DFT results

Formula  Symmetry  Case  Functional  Remark  Result
rhombohedral GdAg3Cl6  R-3  -  PBE+U  -  atomic volume 26 Å^3/atom
monoclinic C2H4Sb4  P2_1/c  biaxially strained by +2% in the (010) plane  r2SCAN+D3(BJ)  -  unit cell dimension a 3.694 angstrom; unit-cell parameter b 16.28 angstrom; lattice parameter c 12.58 angstrom; crystal density 4.668 g cm⁻³; average nearest-neighbour interatomic distance 1.910 angstrom; min. C–1NN distance 2.142 angstrom
K2Ni3Se4  Fmmm  -  r2SCAN meta-GGA  -  E_above_hull 0.0 meV/atom; E_coh per atom 3.61 eV per atom; crystal density 4.49 g cm⁻³
La2NiGa2  C2/m  -  r2SCAN meta-GGA  -  imaginary dielectric function ε_2 (interband only) at 0.5 eV 66; imaginary dielectric function ε_2 (interband only) at 0.75 eV 50; imaginary dielectric function ε_2 (interband only) at 1 eV 36; imaginary dielectric function ε_2 (interband only) at 1.25 eV 27; imaginary dielectric function ε_2 (interband only) at 1.5 eV 22; imaginary dielectric function ε_2 (interband only) at 2 eV 16
MgS0.625Te0.375/AlP0.5Sb0.5 interface (substrate: InP(110))  -  -  HSE06 with spin–orbit coupling  this method failed a lab check: barrier for electrons  conduction band offset E_c(AlP0.5Sb0.5) − E_c(MgS0.625Te0.375) -0.218 eV
tetragonal V5CoSi2  P-4m2  partner: Cu(111)  r2SCAN+rVV10  -  work of adhesion to Cu(111) (r2SCAN+rVV10) 3.49 J/m2; ratio of work of adhesion to work of cohesion for the interface with Cu(111) (DFT, r2SCAN+rVV10) 0.94
Hf2MnPt  P4/mmm  -  r2SCAN meta-GGA  -  unscreened Drude plasma energy 5.46 eV; lowest principal unscreened plasma frequency 5.02 eV; position of the lowest plasmon resonance 14.02 eV; localized surface plasmon resonance quality factor −ε_1/ε_2 at 633 nm 0.27; solar-weighted absorptance of an optically thick sample 38 %; luminous transmittance of a 10 nm thick film 33 %
La3NiFeS7  P63  -  r2SCAN meta-GGA  -  E_above_hull 0.0 meV/atom; E_coh per atom 5.26 eV per atom; crystal density 4.65 g cm⁻³
ZrO(SeO3)  P212121  -  r2SCAN+D4  -  shear modulus 20 GPa; elastic modulus 50 GPa
CrRuRhGa  F-43m  -  r2SCAN meta-GGA  -  magnetic moment per atom 0.0 μ_B/atom
rhombohedral TlAg2MnBr6  R3  -  r2SCAN+U+rVV10  -  mean Bader atomic volume of thallium 31.1 Å3; mean Bader atomic volume of silver 18.7 Å3; mean Bader atomic volume of manganese 12.6 Å3; mean Bader atomic volume of bromine 33.5 Å3
Mg3Pb3Cu4In4  C2/m  C2/m order with 100% unlike pairs  GGA-PBEsol  -  atomic volume 21 Å^3/atom
GaAs  -  nearest-neighbor Be_Ga–Cu_Ga pair  HSE06 hybrid DFT  -  spin magnetic moment in the 0 charge state 1 μ_B; spin magnetic moment in the -1 charge state 2 μ_B; spin magnetic moment in the -2 charge state 1 μ_B; spin magnetic moment in the -3 charge state 0 μ_B
rhombohedral KCo2RhCl8  R-3  -  r2SCAN+U+rVV10  -  hole effective mass in the ab plane 4.7 m_e; hole effective mass along the c axis 4.6 m_e
GaN  -  nearest-neighbor B_Ga–Li_Ga pair  HSE06 hybrid DFT  the host may rearrange around B_Ga–Li_Ga(+1)  spin magnetic moment in the +1 charge state 1 μ_B
tetragonal KLiSn  I4/mmm  -  r2SCAN meta-GGA  -  unscreened Drude plasma energy 2.97 eV; lowest principal unscreened plasma frequency 0.39 eV; position of the lowest plasmon resonance 1.54 eV; transparency window width above the plasmon energy 0.82 eV; solar-weighted absorptance of an optically thick sample 58 %
monoclinic TlBiSnTe3  P2_1/m  -  r2SCAN+rVV10  -  Bader partial charge averaged over Tl sites 0.47 e; Bader partial charge averaged over Bi sites 0.82 e; Bader partial charge averaged over Sn sites 0.50 e; Bader partial charge averaged over Te sites -0.60 e
trigonal Co2Ga3  P-3m1  Ga_Co^{0}, 30-site supercell  r2SCAN meta-GGA  -  electronic density of states near the Fermi level (within about 0.4 eV) 0.656 states/eV per atom
orthorhombic Y4SnSbN  Cmcm  -  r2SCAN+rVV10  -  Bader partial charge averaged over Y sites 1.59 e; Bader partial charge averaged over Sn sites -2.26 e; Bader partial charge averaged over Sb sites -2.08 e; Bader partial charge averaged over N sites -2.00 e
trigonal BiSnIrO6  P-31c  -  HSE06 hybrid DFT  -  calculated smallest direct band-gap energy E_g,dir 0.43 eV
tetragonal LaZr2Pd9  P4/mmm  -  r2SCAN meta-GGA  -  atomic volume 17 Å^3/atom
monoclinic KLiSi2O5  P2_1  n-type carriers  HSE06 with spin–orbit coupling  -  thermopower S with 1e+18 carriers/cm³ at 600 K -495 μV/K; thermopower S with 1e+19 carriers/cm³ at 600 K -300 μV/K; thermopower S with 1e+20 carriers/cm³ at 600 K -125 μV/K
triclinic C20H26O16Zn2  P-1  -  r2SCAN with spin–orbit coupling  -  SOC-induced valence-band spin splitting 0.00 meV; valence-band linear Rashba/Dresselhaus spin-splitting coefficient 0.00 eV Å; spin-splitting energy ΔE (CB) 0.00 meV; coefficient α of the linear-in-k spin splitting in the conduction band 0.00 eV Å
Ca2TiO4  Pnma  V on Ti's site, in the growth that favours it most  r2SCAN with HSE06 band edges  -  E_form at the VBM (q = +1) -3.67 eV; E_form at the VBM (q = -1) 4.91 eV